DFT results

| Formula | Case | Method | Remark | Result |
|---|---|---|---|---|
| I41md NbP(001) on F-43m GaN(110) | - | r²SCAN+rVV10 with HSE06 band edges | this method failed a lab check: a barrier's change between two metals on one substrate | electron barrier 0.94 eV; hole barrier 2.07 eV |
| Pd₂As–GaN(0001) interface | - | r²SCAN with HSE06 band edges | this method failed its lab check | electron barrier 0.94 eV; hole barrier 2.21 eV |
| SrAg₅(10-10)/AlInP₂(001) [zincblende (100)] stack, fit 2 | - | r²SCAN+rVV10 with HSE06 band edges | this method failed a lab check: a barrier's change between two metals on one substrate | electron barrier 1.29 eV; hole barrier 0.896 eV |
| V₂AlC–diamond(001) interface | - | r²SCAN with HSE06 band edges | this method failed its lab check | electron barrier 4.14 eV; hole barrier 1.15 eV |
| Cu(111) on ScN(001) (rock salt structure) | - | r²SCAN+rVV10 with HSE06 band edges | - | electron barrier -0.20 eV |
| 1L-ZrSe₂/ZrN(100) | - | r²SCAN+rVV10 with HSE06 band edges | this method failed a lab check: a barrier's change between two contacts, against spectra | electron barrier 0.185 eV; hole barrier 0.857 eV |
| Cr₂AlC(0001)/cubic ZnS(111)A stack | - | r²SCAN+rVV10 with HSE06 band edges | this method failed a lab check: a barrier's change between two metals on one substrate | electron barrier 0.763 eV; hole barrier 2.64 eV |
| Sc₅Si₃(10-10)/InGaN₂(100) [wurtzite (11-20)] stack | - | r²SCAN+rVV10 with HSE06 band edges | this method failed a lab check: a barrier's change between two metals on one substrate | electron barrier -0.0751 eV; hole barrier 1.67 eV |
| NbPd3 on ZnO(10-10) | - | r²SCAN with HSE06 band edges | this method failed its lab check | electron barrier -0.13 eV; hole barrier 2.63 eV |
| Ta₅Ge₃(110)/c-BN(110) stack | - | r²SCAN+rVV10 with HSE06 band edges | this method failed a lab check: a barrier's change between two metals on one substrate | electron barrier 2.89 eV; hole barrier 2.90 eV |
| interface between CuPd(110) and LaAlO₃(10−14) | - | r²SCAN+rVV10 with HSE06 band edges | - | electron barrier 1.91 eV |
| P6/mmm ScB2(0001) on P21/c ZnAs2(010) | - | r²SCAN+rVV10 with HSE06 band edges | this method failed a lab check: a barrier's change between two metals on one substrate | electron barrier 0.54 eV; hole barrier 0.34 eV |
| Er2Pt on diamond(111) | - | r²SCAN with HSE06 band edges | this method failed its lab check; 4f levels left out | electron barrier 3.94 eV; hole barrier 1.35 eV |
| Gd3Si5 on AlSb(110) | - | r²SCAN with HSE06 band edges | this method failed a lab check: a barrier's change between two contacts on one III–V crystal; this method failed a lab check: a barrier's change between two nitrides or other such compounds on Si or Ge; 4f levels left out | electron barrier 0.817 eV; hole barrier 0.754 eV |
| Ti₅Te₄(110)/hexagonal BN(0001) stack, fit 2 | - | r²SCAN+rVV10 with HSE06 band edges | this method failed a lab check: a barrier's change between two metals on one substrate | electron barrier 2.48 eV; hole barrier 3.04 eV |
| monolayer ZrSe2 on NbSe2 | - | r²SCAN+rVV10 with HSE06 band edges | this method failed a lab check: a barrier's change between two contacts, against spectra | electron barrier 0.751 eV; hole barrier 0.292 eV |
| TiSe(10-10)/K₃AuO(110) stack | - | r²SCAN+rVV10 with HSE06 band edges | this method failed a lab check: a barrier's change between two metals on one substrate | electron barrier 0.856 eV; hole barrier 0.552 eV |
| Ti₂AlC–InAs(110) interface | - | r²SCAN with HSE06 band edges | this method failed a lab check: a barrier's change between two contacts on one III–V crystal; this method failed a lab check: a barrier's change between two nitrides or other such compounds on Si or Ge | electron barrier -0.754 eV; hole barrier 1.00 eV |
| YRh₅–GaN(0001) interface | - | r²SCAN with HSE06 band edges | this method failed its lab check | electron barrier 1.13 eV; hole barrier 2.03 eV |
| O_i at the Sc₃Si₅(11-20)/Si(001) interface | 1.12×10¹⁴ per cm² | r2SCAN | another sort of site lies lower; an idealized interface; this method failed its lab check | electron barrier 0.05 eV; hole barrier 0.72 eV |
| monolayer MoSi2N4 on Bi(0001) | - | r²SCAN+rVV10 with HSE06 band edges | this method failed a lab check: a barrier's change between two contacts, against spectra | electron barrier 0.203 eV; hole barrier 2.174 eV |
| FePt₃–4H-SiC(0001) interface | - | r²SCAN with HSE06 band edges | this method failed its lab check | electron barrier 1.84 eV; hole barrier 1.30 eV |
| TaSi₂(10-10)/GaP(110) stack | - | r²SCAN+rVV10 with HSE06 band edges | this method failed a lab check: a barrier's change between two metals on one substrate | electron barrier 1.47 eV; hole barrier 0.738 eV |
| NbP(101)/InGaAs₂(100) [zincblende (110)] stack | - | r²SCAN+rVV10 with HSE06 band edges | this method failed a lab check: a barrier's change between two metals on one substrate | electron barrier 0.0608 eV; hole barrier 0.498 eV |